r²SCAN gives Mg₈In₃Bi₂ (space group Cmmm, orthorhombic) a bare intraband plasma frequency ħω_p of 3.65 eV, a lowest of the three principal unscreened plasma energies of 3.29 eV, an energy of the lowest plasmon mode of 11.58 eV, a solar absorptivity of the opaque material of 40 %, a light transmittance τ_v of a 10 nm layer of 14 % and a spectral extent of optical hyperbolicity of 0.00 eV.

r²SCAN predicts that NiPtGa4 (space group P4/mmm) has a bare intraband plasma frequency ħω_p of 7.60 eV, a lowest of the three principal unscreened plasma energies of 7.26 eV, an energy of the lowest plasmon mode of 15.06 eV, a plasmonic quality factor −ε_1/ε_2 at 633 nm of 1.3, a solar absorptivity of the opaque material of 26 % and a light transmittance τ_v of a 10 nm layer of 42 %.

r2SCAN+rVV10 gives La4RhPSe2 (space group P2/m) a bare intraband plasma frequency ħω_p of 2.23 eV, a lowest of the three principal unscreened plasma energies of 1.43 eV, an energy of the lowest plasmon mode of 11.69 eV, a solar absorptivity of the opaque material of 65 %, a light transmittance τ_v of a 10 nm layer of 44 % and a spectral extent of optical hyperbolicity of 0.00 eV.

r²SCAN predicts that BaAu₂In₂ (space group Pnma, orthorhombic) has a bare intraband plasma frequency ħω_p of 3.56 eV, a lowest of the three principal unscreened plasma energies of 2.97 eV, an energy of the lowest plasmon mode of 10.27 eV, a plasmonic quality factor −ε_1/ε_2 at 633 nm of 0.85, a solar absorptivity of the opaque material of 35 % and a light transmittance τ_v of a 10 nm layer of 39 %.

r²SCAN predicts that YAgIn (space group P6₃/mmc, hexagonal) has a bare intraband plasma frequency ħω_p of 5.08 eV, a lowest of the three principal unscreened plasma energies of 4.25 eV, an energy of the lowest plasmon mode of 11.42 eV, a plasmonic quality factor −ε_1/ε_2 at 633 nm of 0.51, a solar absorptivity of the opaque material of 44 % and a light transmittance τ_v of a 10 nm layer of 45 %.

r²SCAN predicts that Ti2AuSn (space group I4/mmm) has a bare intraband plasma frequency ħω_p of 3.46 eV, a lowest of the three principal unscreened plasma energies of 1.44 eV, an energy of the lowest plasmon mode of 14.48 eV, a solar absorptivity of the opaque material of 48 %, a light transmittance τ_v of a 10 nm layer of 23 % and a spectral extent of optical hyperbolicity of 0.06 eV.

r²SCAN predicts that Zr₂GaC (space group P6₃/mmc, hexagonal) has a bare intraband plasma frequency ħω_p of 3.96 eV, a lowest of the three principal unscreened plasma energies of 1.95 eV, a solar absorptivity of the opaque material of 49 %, a light transmittance τ_v of a 10 nm layer of 29 % and an interband ε_2 averaged over 800–2500 nm of 21.

r²SCAN gives Mg₅PtZn₄ (space group P4/mmm, tetragonal) a bare intraband plasma frequency ħω_p of 7.10 eV, a lowest of the three principal unscreened plasma energies of 5.40 eV, an energy of the lowest plasmon mode of 12.55 eV, a plasmonic quality factor −ε_1/ε_2 at 633 nm of 2.2, a solar absorptivity of the opaque material of 15 % and a light transmittance τ_v of a 10 nm layer of 22 %.

r²SCAN gives MgPdPt3 (space group P21/m) a bare intraband plasma frequency ħω_p of 2.92 eV, a lowest of the three principal unscreened plasma energies of 2.71 eV, an energy of the lowest plasmon mode of 22.80 eV, a plasmonic quality factor −ε_1/ε_2 at 633 nm of 0.26, a solar absorptivity of the opaque material of 35 % and a light transmittance τ_v of a 10 nm layer of 16 %.

r²SCAN gives Sr₂Ir₂Ge₂B (space group C2/m, monoclinic) a bare intraband plasma frequency ħω_p of 3.25 eV, a lowest of the three principal unscreened plasma energies of 1.78 eV, an energy of the lowest plasmon mode of 14.09 eV, a solar absorptivity of the opaque material of 56 %, a light transmittance τ_v of a 10 nm layer of 39 % and a spectral extent of optical hyperbolicity of 0.00 eV.

r²SCAN predicts that HfMnNiAl₅ (space group I4mm, tetragonal) has a bare intraband plasma frequency ħω_p of 3.39 eV, a lowest of the three principal unscreened plasma energies of 2.74 eV, an energy of the lowest plasmon mode of 17.16 eV, a solar absorptivity of the opaque material of 44 %, a light transmittance τ_v of a 10 nm layer of 20 % and a spectral extent of optical hyperbolicity of 0.00 eV.

r²SCAN predicts that Sc₆OsZn₅ (space group Cmmm, orthorhombic) has a bare intraband plasma frequency ħω_p of 3.50 eV, a lowest of the three principal unscreened plasma energies of 3.34 eV, an energy of the lowest plasmon mode of 13.58 eV, a solar absorptivity of the opaque material of 49 %, a light transmittance τ_v of a 10 nm layer of 25 % and a spectral extent of optical hyperbolicity of 0.00 eV.

r²SCAN gives TaNb (space group Fd3̄m, cubic) a bare intraband plasma frequency ħω_p of 8.87 eV, an energy of the lowest plasmon mode of 10.11 eV, a plasmonic quality factor −ε_1/ε_2 at 633 nm of 0.16, a solar absorptivity of the opaque material of 32 %, a light transmittance τ_v of a 10 nm layer of 32 % and an interband ε_2 averaged over 800–2500 nm of 7.1.

r²SCAN gives PdPtSn (space group P6₃/mmc, hexagonal) a bare intraband plasma frequency ħω_p of 6.75 eV, a lowest of the three principal unscreened plasma energies of 5.56 eV, an energy of the lowest plasmon mode of 15.93 eV, a plasmonic quality factor −ε_1/ε_2 at 633 nm of 0.37, a solar absorptivity of the opaque material of 37 % and a light transmittance τ_v of a 10 nm layer of 34 %.

r²SCAN predicts that Ce₂ScB₆C₃ (space group P6/mmm, hexagonal) has a bare intraband plasma frequency ħω_p of 3.27 eV, an energy of the lowest plasmon mode of 17.24 eV, a plasmonic quality factor −ε_1/ε_2 at 633 nm of 0.06, a solar absorptivity of the opaque material of 48 %, a light transmittance τ_v of a 10 nm layer of 28 % and a spectral extent of optical hyperbolicity of 0.00 eV.

r²SCAN predicts that BaRhAl₉ (space group P6₃/mmc, hexagonal) has a bare intraband plasma frequency ħω_p of 3.78 eV, a lowest of the three principal unscreened plasma energies of 3.71 eV, an energy of the lowest plasmon mode of 13.50 eV, a plasmonic quality factor −ε_1/ε_2 at 633 nm of 0.22, a solar absorptivity of the opaque material of 34 % and a light transmittance τ_v of a 10 nm layer of 15 %.

r²SCAN predicts that Ca₂Au₃Al₄Ge (space group P4̄m2, tetragonal) has a bare intraband plasma frequency ħω_p of 5.24 eV, a lowest of the three principal unscreened plasma energies of 3.57 eV, an energy of the lowest plasmon mode of 13.22 eV, a plasmonic quality factor −ε_1/ε_2 at 633 nm of 0.60, a solar absorptivity of the opaque material of 33 % and a light transmittance τ_v of a 10 nm layer of 32 %.

r²SCAN predicts that ScAg₈Al₄ (space group I4/mmm, tetragonal) has a bare intraband plasma frequency ħω_p of 4.58 eV, a lowest of the three principal unscreened plasma energies of 4.50 eV, an energy of the lowest plasmon mode of 10.04 eV, a plasmonic quality factor −ε_1/ε_2 at 633 nm of 0.37, a solar absorptivity of the opaque material of 35 % and a light transmittance τ_v of a 10 nm layer of 28 %.

r²SCAN predicts that Pd₄SiP (space group Pnma, orthorhombic) has a bare intraband plasma frequency ħω_p of 3.30 eV, a lowest of the three principal unscreened plasma energies of 2.94 eV, an energy of the lowest plasmon mode of 18.17 eV, a solar absorptivity of the opaque material of 44 %, a light transmittance τ_v of a 10 nm layer of 24 % and a spectral extent of optical hyperbolicity of 0.00 eV.

r²SCAN gives ZrCoCu (space group Cmcm) a bare intraband plasma frequency ħω_p of 4.02 eV, a lowest of the three principal unscreened plasma energies of 3.62 eV, an energy of the lowest plasmon mode of 14.92 eV, a plasmonic quality factor −ε_1/ε_2 at 633 nm of 0.04, a solar absorptivity of the opaque material of 37 % and a light transmittance τ_v of a 10 nm layer of 16 %.

r²SCAN gives Ta2NbRu (space group Fm-3m) a bare intraband plasma frequency ħω_p of 5.77 eV, an energy of the lowest plasmon mode of 11.26 eV, a plasmonic quality factor −ε_1/ε_2 at 633 nm of 0.22, a solar absorptivity of the opaque material of 34 %, a light transmittance τ_v of a 10 nm layer of 17 % and an interband ε_2 averaged over 800–2500 nm of 58.